First-principles data

We ran r2SCAN on Ga$_{12}$CuMg$_3$ [#123] and found that its ρλ along the worst axis is 10.4 ×10⁻¹⁶ Ω m².
When PtIr$_2$Mg$_3$La$_3$ [#189] is calculated with r2SCAN, the ρλ along the worst axis is 43.9 ×10⁻¹⁶ Ω m².